Ti$_{2}$Ca$_{5}$N$_{6}$ (P$\bar{1}$, No. 2) by r²SCAN -> average electron effective mass 0.81 m_0
La2Co2GeSi (P4mm) by r²SCAN -> theoretical electronic band gap 0.0 eV
dhcp Pd (P63/mmc), +1.6% uniaxial strain along [11-20] by MACE-MPA-0 (machine-learned potential) -> lowest optical-branch frequency at the BZ center (negative for an imaginary mode) 53.77 cm-1
La2Pd2GeAs (P-6m2) by r²SCAN -> volume per atom 23 Å3/atom
zincite (zinc oxide), Te$_{\mathrm{Zn}}$ defect, x_Te = 12.5% by DD-RSH-CAM -> theoretical occupied-unoccupied gap 2.678 eV
a-HfSiNO (atomic ratio Hf:Si:N:O = 18.2:18.2:18.2:45.5), C$_{\mathrm{O}}$ defect by HSE (remark: this method missed its lab check in oxides; a learned potential made the glass) -> standard deviation of the vertical +2 → +1 trap level above the valence band edge, taken over sites 0.41 eV, standard deviation of the vertical +1 → +2 trap level above the valence band edge, taken over sites 0.39 eV, standard deviation of the vertical +1 → 0 trap level above the valence band edge, taken over sites 0.34 eV, standard deviation of the vertical 0 → +1 trap level above the valence band edge, taken over sites 0.50 eV, standard deviation of the vertical -1 → 0 trap level above the valence band edge, taken over sites 0.17 eV, standard deviation of the vertical -1 → -2 trap level above the valence band edge, taken over sites 0.31 eV
cubic TiN(100) with a hexagonal Pd$_{2}$Si(10$\bar{1}$0) overlayer by r2SCAN+rVV10 -> minimum distance across the interface d$_{min}$ 2.21 Å, Φ(Pd$_{2}$Si) − Φ(TiN) 1.83 eV
KSbTe$_{2}$ (R3m, No. 160) by PET-MAD-S 1.6 (machine-learned potential) -> lowest optical-branch frequency at the BZ center (negative for an imaginary mode) 49.35 cm-1